Simulation summary

Formula; Functional; Mobility of holes computed using the full matrix elements [cm²/Vs]
zinc-blende magnesium sulfide; full matrix elements in PBEsol, on HSE06's bands; 8